Simulation summary

1. SiP (P-3m1), -2% biaxial strain in the (0001) plane: PBEsol on HSE06 bands + spin-orbit coupling electron mobility at 300 K (mean over directions) 205.9 cm²/(V s), electron mobility at 300 K (in the strained plane, on average) 187.4 cm²/(V s), electron mobility at 300 K (normal to the strained plane) 243.0 cm²/(V s), hole mobility at 300 K (mean over directions) 147.7 cm²/(V s), hole mobility at 300 K (in the strained plane, on average) 37.89 cm²/(V s), hole mobility at 300 K (normal to the strained plane) 367.4 cm²/(V s)
2. ZnAlNO (Pmc21, #26): PBEsol on HSE06 bands + spin-orbit coupling electron mobility at 300 K (mean over directions) 257.8 cm²/(V s)